Computed values

crystal, space group, method, remark, total spin moment [μB per formula unit]
Hg-Fe-Rh-Al compound HgFeRh4Al2, P4/mmm, r²SCAN, another spin order may be lower, 4.57
thallium gallium oxide TlGaO2, R32, r²SCAN, -, 0.00